First-principles data

[DFT-r2SCAN] tetragonal GdSi2 (space group #141): log-log slope of magnetic moment versus volume = 0.02, K = 87.5 GPa